1. ScBiO4 [#65], V_Sc: r2SCAN with HSE06 band edges unpaired electron number in the q = +3 state 0.00, unpaired electron number in the q = +2 state 1, unpaired electron number in the q = +1 state 0.00, unpaired electron number in the q = -3 state 0.00
2. Pb3Si3N8 [#174]: HSE (remark: doubtful) hole effective mass (harmonic mean over directions) 1.565 m₀
3. Sr4SbAsO [I4mm]: r2SCAN + SOC 900 K conductivity-to-relaxation-time ratio (undoped) 0.0011 ×10¹⁸ per Ω m s
4. Rb3TeO3F3 [#146]: GGA-PBEsol effective mass of electrons 0.68 m₀
5. Ru3Ta [#139]: r²SCAN lightness (L*) 83, CIELAB red-green coordinate a* 0.00, b* 1, CIE 1976 a,b chroma 1
6. MgO [P42/mnm], -0.5% uniaxial strain along [110]: DFT-LDA theoretical minimum direct band gap 3.454 eV [measured: unstrained MgO (rock salt, Fm-3m): band gap = 7.7 eV]
7. CuMnP2O8 [#11], at 300 K: r2SCAN+U upper cut-off frequency enclosing 50% of the integrated spectral thermal conductivity κ(ω) for 100 nm grains 88 cm-1, upper cut-off frequency enclosing 90% of the integrated spectral thermal conductivity κ(ω) for 100 nm grains 331 cm-1
8. Pd2Sr3O6 [#15]: r²SCAN Sr rms displacement from equilibrium along a, ⟨u_a²⟩^(1/2), at 298 K 0.078 Å, rms displacement of Sr along the b axis at 298 K 0.082 Å, Sr c-axis RMS displacement at 298 K 0.076 Å, Pd rms displacement from equilibrium along a, ⟨u_a²⟩^(1/2), at 298 K 0.061 Å, rms displacement of Pd along the b axis at 298 K 0.067 Å, Pd c-axis RMS displacement at 298 K 0.060 Å
9. CuPt3Ca2Si4 [#115]: r²SCAN DOS(EF) 0.39 per eV per atom
10. KNH2 [P21/m]: r2SCAN + SOC energy separation of the spin-split valence bands 0.00 meV, valence-band spin-splitting coefficient α 0.00 eV Å, spin-splitting energy ΔE (CB) 0.00 meV, spin-splitting coefficient αCB 0.00 eV Å
11. (111) Rh3LaB surface [#221], terminated by B over LaRh3: r²SCAN electron work function 4.25 eV
12. MoRbO2F3 [#74]: r²SCAN theoretical bandgap energy 3.92 eV